Calculated properties

formula, symmetry, case, measured, functional, remark, result
BaSnO2, P21/c, electrons, -, HSE06 with spin–orbit coupling, -, "max. power factor/τ (Seebeck magnitude ≥ 100 μV/K, T = 300 K) 4.1 ×10¹⁰ W/(m K² s)"
ZrTe5, Cmcm, "-3% biaxial strain in the (001) plane, other dimensions held", "unstrained ZrTe5 (Cmcm): optical gap 0.07 eV (single crystal, sample B, sample-dependent absorption onset, optical conductivity)", HSE06+D3(BJ), -, computed Eg 0.00 eV
Cu2AgCo, R3m, -, -, EAM (force field), -, incompressibility 128 GPa
MnRb3Br7, P4/mbm, -, -, r2SCAN+U+rVV10, -, E above hull 76 meV/atom; theoretical density 3.94 g/cm3
Al7Cu2Zr3, R-3m, -, -, DFT (r2SCAN), -, computed Eg 0.00 eV
Zn6Au4Sc, P-6m2, -, -, DFT (r2SCAN), -, mean net atomic charge of Sc from Bader analysis 1.67 e; mean net atomic charge of Au from Bader analysis -1.06 e; mean net atomic charge of Zn from Bader analysis 0.43 e
PtMg2SrGe, I4mm, -, -, PET-OMat-S (machine-learned potential), -, lowest ω_opt(Γ) (< 0 if imaginary) 82.21 cm⁻¹
Ag3Al4, R3m, -, -, DFT (r2SCAN), -, absorptive part ε2 of the interband dielectric function averaged from 800 to 2500 nm 92
GaNa3I4, I4/mmm, "neutral antisite Ga on the Na sublattice (site 1 of 2), relative to the pure elements, supercell of 32 atoms", -, DFT (r2SCAN), -, formation enthalpy 2.40 eV
tetracobalt nitride, Pm-3m, "Co 2p core level, reference: CoTe2, in space group 164", -, DFT (r2SCAN), -, EB referred to the Fermi level 778.37 eV; core-level shift (CLS) 0.31 eV; initial-state core-level shift 0.95 eV; relaxation contribution to the binding energy shift -0.65 eV
MgBiBa2O6, Fm-3m, -, -, G0W0 from r2SCAN, -, band narrowing at EF from r2SCAN to G0W0 8 %; r2SCAN+G0W0 occupied QP bandwidth 2.84 eV; Fermi-level renormalisation factor Z from single-shot GW on r²SCAN 0.45
PdIr3Ca2As4, P-4m2, -, -, DFT (r2SCAN), -, Ca-3d N(EF) per eV per Ca atom 0.23; Ir-5d N(EF) per eV per Ir atom 0.46; Pd-4d N(EF) per eV per Pd atom 0.34; As-4s N(EF) per eV per As atom 0.026; As-4p N(EF) per eV per As atom 0.29
NiMoNb2, P4/mmm, -, -, DFT (LDA), -, D(E) averaged from about 0.2 eV below to about 0.2 eV above EF 0.940 states/eV per atom; average Fermi velocity 3.279 10⁵ m/s
"cubic Au(111) deposited on trigonal Mg4Ta2O9(0001), fit 2", -, -, -, r2SCAN+rVV10, this method failed a lab check: work of separation, interfacial work of separation 0.731 J/m^2
AgNi8Y3, Cm, "neutral Y vacancy (next to 1 Ag, 12 Ni and 3 Y), supercell size: 36 atoms", -, DFT (LDA), -, D(E) averaged from about 0.4 eV below to about 0.4 eV above EF 0.960 states/eV per atom
indium trifluoride, R-3c, "neutral F vacancy, under fluorine-rich conditions", -, DFT (r2SCAN), -, unrelaxed defect formation energy 5.35 eV; variation of the total magnetic moment 1 μ_B